Calculated properties

crystal & symmetry & theory & energy of formation [eV/atom] & expt. \\
\hline
Ga$_{3}$In$_{2}$AlAs$_{2}$Sb$_{4}$ & C222 & GGA-PBEsol & 0.0 & - \\
Cr$_{5}$B$_{3}$ & I4/mcm & PET-OMat (a learned potential that was trained on PBE), at its own relaxed structure and not DFT's & -0.5 & formation enthalpy = -248.9 kJ/mol (tetragonal, 298 K) \\
Sc4MoN4 & I4/mmm & r²SCAN & -1.8 & - \\
NiGeF$_{6}$ & P$\bar{3}$1c & r2SCAN+U & -2.5 & - \\